formula; symmetry; functional; average volume per atom [Å3/atom]
SrCa4Si2; P21/m; DFT-r2SCAN; 31.3